Simulation summary

According to EAM (force field), rhombohedral CoFe (space group R-3m) has a volume of the unit cell (hexagonal axes, Z = 3) of 67.75 Å³.
According to PET-OMAD-S (machine-learned potential), RbKNa2MgZn3P4 (space group Cm) has a volume of the unit cell (24 atoms) of 528.1 Å³ and a volume per atom of 22.01 Å³.
At the rVV10 level, monoclinic In3GaTeSe2S (space group Cm) shows a volume of the unit cell of 485.8 Å³ and a number of formula units Z of 2.
At the PBEsol level, Li2TiSiO5 (space group P4/nmm) shows a volume of the unit cell of 181.6 Å³, a number of atoms in the cell of 18 and a volume per atom of 10.09 Å³.
According to Stillinger-Weber (force field), tetragonal cadmium(II) selenide (space group P42/mnm) has a volume of the unit cell of 241.0 Å³, a number of atoms in the cell of 8 and a volume per atom of 30.13 Å³.
According to SCAN+rVV10, RbK4AuP2 (space group R-3m) has a volume of the unit cell (hexagonal axes, Z = 3) of 715.1 Å³ and a volume per atom of 29.80 Å³.
According to PBE, rocksalt yttrium monoarsenide (space group Fm-3m) has a volume of the unit cell (Z = 4) of 197.8 Å³.
According to r2SCAN, Lu2In2S (space group R-3m) has a volume of the unit cell (hexagonal axes, Z = 3) of 367.9 Å³.
According to r2SCAN, monoclinic Cu2Zn2S3 (space group Cm) has a volume of the unit cell (14 atoms) of 261.4 Å³.
According to MACE-MPA-0 (machine-learned potential), FeB-type zirconium monosilicide has a volume of the unit cell of 140.8 Å³ and a number of formula units Z of 4.
At the PET-OMat-S (machine-learned potential) level, TaNb2W2Mo (space group Cmmm) shows a volume of the unit cell (Z = 2) of 204.3 Å³ and a volume per atom of 17.03 Å³.
At the HSE06+D3 level, cubic Cs2AgGaF6 (space group Fm-3m) shows a volume of the unit cell of 675.6 Å³ and a number of atoms in the cell of 40.